{"formula": "diiron arsenide", "sg": "P4/nmm", "xc": "HSE06", "enthalpy of formation [eV atom⁻¹]": -0.1}
{"formula": "BaSr₃Mg₂P₄", "sg": "Cm", "xc": "PBEsol", "enthalpy of formation [eV atom⁻¹]": -1.0}
{"formula": "Y2Ag2ZnHgGa4", "sg": "C222", "xc": "PET-OMat-S (machine-learned potential)", "enthalpy of formation [eV atom⁻¹]": -0.4}
{"formula": "Pd₈Cu₂Bi", "sg": "C2/m", "xc": "r2SCAN", "enthalpy of formation [eV atom⁻¹]": -0.1}
{"formula": "Sr₂SiS₄", "sg": "Ama2", "xc": "LDA", "remark": "doubtful: it includes the strain energy of another functional's geometry", "enthalpy of formation [eV atom⁻¹]": -1.7}
{"formula": "CaLa₂Rh₄Sn₃", "sg": "P-4m2", "xc": "r2SCAN", "enthalpy of formation [eV atom⁻¹]": -0.8}
{"formula": "Ru₂AlSn", "sg": "Fm-3m", "xc": "r2SCAN", "enthalpy of formation [eV atom⁻¹]": -0.4}
{"formula": "In₂SnTe", "sg": "I-42d", "xc": "SevenNet-0 (machine-learned potential)", "enthalpy of formation [eV atom⁻¹]": -0.2}
{"formula": "Pd₄SbTe", "sg": "Cmc2₁", "xc": "r2SCAN", "enthalpy of formation [eV atom⁻¹]": -0.3}
{"formula": "Pd₈SnAs₂", "sg": "C2/m", "xc": "r2SCAN", "enthalpy of formation [eV atom⁻¹]": -0.4}
{"formula": "MgZr₃", "sg": "Pm-3m", "xc": "r2SCAN", "enthalpy of formation [eV atom⁻¹]": 0.0}
{"formula": "CHP5O3", "sg": "Cc", "xc": "r2SCAN+D3(BJ)", "enthalpy of formation [eV atom⁻¹]": -0.6}
{"formula": "HgMo(SO4)2", "sg": "R-3", "xc": "r2SCAN+U", "enthalpy of formation [eV atom⁻¹]": -1.5}
{"formula": "C₄H₈N₂O₂Te", "sg": "P-1", "xc": "r2SCAN+D4", "enthalpy of formation [eV atom⁻¹]": -0.1}
{"formula": "PrRhGe₂", "sg": "Cmcm", "xc": "r2SCAN", "enthalpy of formation [eV atom⁻¹]": -0.9}
{"formula": "ordered Ta₀.₇₅Nb₀.₂₅Rh", "sg": "I4/mmm", "xc": "HSE06", "enthalpy of formation [eV atom⁻¹]": -0.6}
{"formula": "C8H12Cl2O4", "sg": "P21/c", "xc": "r2SCAN+rVV10", "enthalpy of formation [eV atom⁻¹]": -0.4}
{"formula": "Hf₅ZnSn₃", "sg": "P6₃/mcm", "xc": "r2SCAN", "enthalpy of formation [eV atom⁻¹]": -0.5}
{"formula": "SrCaHf2O6", "sg": "P4/mmm", "xc": "PBEsol", "enthalpy of formation [eV atom⁻¹]": -3.4}
{"formula": "PdAg₃", "sg": "I4/mmm", "xc": "r2SCAN", "enthalpy of formation [eV atom⁻¹]": -0.1}
{"formula": "SrPd₅P₃", "sg": "Cmcm", "xc": "r2SCAN", "enthalpy of formation [eV atom⁻¹]": -0.7}
{"formula": "C₈H₈Cd₂N₁₆", "sg": "P2₁/c", "xc": "r2SCAN+rVV10", "enthalpy of formation [eV atom⁻¹]": 0.0}
{"formula": "Nb₂CoIrSi₂", "sg": "P-4m2", "case": "superlattice, 1/1 stacking", "xc": "MS2", "remark": "doubtful: it includes the strain energy of another functional's geometry", "enthalpy of formation [eV atom⁻¹]": -0.6}
{"formula": "Hf₄InC₂Bi", "sg": "P-6m2", "xc": "r2SCAN", "enthalpy of formation [eV atom⁻¹]": -0.7}